## hafnium gold gallium nitride Hf4AuGaN2 in #187, Ge_{Ga} defect, 1 out of 4
r²SCAN+rVV10 results
substitutional energy: -0.07 eV

## indium antimonide in #156, As_{In} defect, 1 out of 18
SOGGA results
substitutional energy: 1.20 eV

## Ca2Rh3Pt in R-3m, Sr substituting for Ca, 1 in 8
MS0 results
remark: doubtful: it includes the strain energy of another functional's geometry
substitutional energy: 0.60 eV

## zinc aluminum telluride in #111, Ga_{Al} defect, 1 out of 8
DFT (PBEsol) results
substitutional energy: 0.29 eV

## BaI2O6 in #15, La_{Ba} defect, 1 out of 4
DFT (PBEsol) results
substitutional energy: -0.17 eV

## Cd3SbClI2 in #6, Br_{I} defect (2-fold site), 1 out of 8
hybrid DFT (HSE06) results
substitutional energy: -0.35 eV

## lithium iridium lead oxide LiIrPb2O6 in #146, In_{Pb} defect (site 2 of 2), 1 out of 8
r²SCAN+SOC results
substitutional energy: -1.60 eV

## CsLi2H6N3 in #63, Ge_{N} defect (5-fold site), 1 out of 12
hybrid DFT (HSE06) results
remark: doubtful: it includes the strain energy of another functional's geometry
substitutional energy: 2.26 eV

## A15 triniobium aluminide in #223, Pb_{Nb} defect, 1 out of 24
DFT-LDA results
remark: doubtful: it includes the strain energy of another functional's geometry
substitutional energy: 0.60 eV

## Hf2Ti2GeSi7 in #5, Al_{Ge} defect, 1 out of 4
PET-OMAD-S (machine-learned potential) results
substitutional energy: 0.27 eV

## chalcopyrite copper aluminum disulfide, P_{Cu} defect, 1 out of 8
DFT (r2SCAN) results
substitutional energy: 3.42 eV

## chalcopyrite CuBSe2 in I-42d, Na substituting for Cu, 1 in 8
PET-OMat-S (machine-learned potential) results
substitutional energy: -0.54 eV

## BaSn2O3 in Pca21, N substituting for O (site 2 of 3), 1 in 12
rMS-RPBEl results
remark: doubtful: it includes the strain energy of another functional's geometry
substitutional energy: 4.15 eV

## W3MoSe4Te4 in #187, Nb_{Mo} defect, 1 out of 4
SevenNet-l3i5 (machine-learned potential) results
remark: doubtful: it includes the strain energy of another functional's geometry
substitutional energy: -0.60 eV

## titanium molybdenum tantalum sulfide TiMo2TaS8 in #187, Sb_{Mo} defect, 1 out of 6
rVV10 results
substitutional energy: 4.39 eV

## lutetium stannate in #227, Ti_{Lu} defect, 1 out of 8
DFT (r2SCAN) results
substitutional energy: 3.23 eV